First-principles data

PBEsol predicts that HfPdSi (Pnma) has a volume of the conventional unit cell (12 atoms) of 189.8 Å³ and a volume per atom of 15.82 Å³.
rVV10 gives InSbSe3 (R3m, #160) a volume of the conventional unit cell (hexagonal axes, 15 atoms) of 410.4 Å³.
SevenNet-0 (machine-learned potential) gives Zn3Al2Ge3N8 (Cmm2, #35) a volume of the conventional unit cell (32 atoms) of 375.1 Å³ and a volume per atom of 11.72 Å³.
PBE predicts that rutile zinc fluoride (P4_2/mnm, #136) has a volume of the conventional unit cell of 73.06 Å³ and a number of formula units Z of 2.
r2SCAN predicts that Tl2Cu2TiS4 (P4_2/mcm, #132) has a volume of the conventional unit cell of 399.2 Å³ and a number of formula units Z of 2.
SCAN predicts that LiZnP (lithium zinc phosphide) (F-43m, #216) has a volume of the conventional unit cell of 183.7 Å³ and a number of formula units Z of 4.
PET-OMat-S (machine-learned potential) gives CaCrS2 (P4/nmm, #129) a volume of the conventional unit cell (8 atoms) of 173.0 Å³ and a volume per atom of 21.63 Å³.
PBEsol gives AgSnCrSe3 (Cmcm, #63) a volume of the conventional unit cell (Z = 4) of 543.7 Å³.